Computed values

Crystal  Symmetry  Functional  Remark  Result
stannite-type Cu2ZnGeS4  -  r²SCAN+rVV10  -  cell volume (16 atoms) 293.1 Å³; volume per atom 18.32 Å³
A-type La2O3  -  optB88-vdW  -  unit cell volume 83.02 Å³; number of formula units Z 1
In4NPAs2  R3m, no. 160  PBEsol  -  unit cell volume (hexagonal axes) 578.6 Å³; number of formula units Z 3; volume per atom 24.11 Å³
In2Al2PSb3  P-4m2  LDA  -  unit-cell volume 232.2 Å³; number of atoms in the cell 8; volume per atom 29.02 Å³
CaMo2O4  Fd-3m, no. 227  r²SCAN+U  -  unit cell volume 764.4 Å³; number of formula units Z 8
HfTaVN3  P3m1, no. 156  PET-OMat-S (machine-learned potential)  -  volume of the unit cell 62.86 Å³; number of atoms in the cell 6
Cs3Y(BO3)2  P-3m1, no. 164  r2SCAN  -  conventional cell volume (Z = 1) 211.6 Å³
ZnSb3O8  P-421m, no. 113  r2SCAN  -  conventional cell volume 285.8 Å³; number of atoms in the cell 24; volume per atom 11.91 Å³
CaNi4O8  R-3m, no. 166  HSE06  -  unit cell volume (hexagonal axes) 462.3 Å³; number of formula units Z 3
Mg3Se2S  P-3m1  r²SCAN+rVV10  -  unit cell volume (6 atoms) 115.6 Å³
Ag  -  r2SCAN  -  volume of the unit cell (4 atoms) 69.11 Å³
KGeO6I  P312, no. 149  optB88-vdW  -  unit cell volume 139.0 Å³; number of formula units Z 1
hcp Cd  P63/mmc, no. 194  revPBE  -  unit cell volume (2 atoms) 47.72 Å³
CoFeCrO4  Imma, no. 74  r²SCAN+U  -  unit cell volume (28 atoms) 296.2 Å³
Sb2F5  C2/c  r²SCAN+rVV10  -  conventional cell volume (56 atoms) 925.7 Å³; volume per atom 16.53 Å³
CO2  P21/c  PBEsol  -  unit cell volume 356.2 Å³; number of atoms in the cell 48; volume per atom 7.421 Å³
RbNaS  P-6m2, no. 187  r²SCANh  -  unit cell volume 88.91 Å³; number of formula units Z 1
Bi3S4Cl  R3m, no. 160  r2SCAN  -  volume of the unit cell (hexagonal axes, Z = 3) 678.0 Å³
BaTaO2F3  P4/nmm, no. 129  r²SCAN+rVV10  -  unit cell volume 192.2 Å³; number of atoms in the cell 14
Ba2CoSn  R3m  LDA  doubtful  unit-cell volume (hexagonal axes) 432.7 Å³; number of atoms in the cell 12
In5Ge  Cmmm, no. 65  MACE-MPA-0 (machine-learned potential)  -  unit cell volume 312.1 Å³; number of atoms in the cell 12; volume per atom 26.01 Å³
KHg2InO4  P-1, no. 2  r2SCAN  -  unit-cell volume (8 atoms) 138.5 Å³
TeAsI  C2, no. 5  rev-vdW-DF2  -  unit cell volume 781.8 Å³; number of formula units Z 8
SmPd2Al3  P6/mmm  r²SCAN0  -  unit-cell volume 105.8 Å³; number of formula units Z 1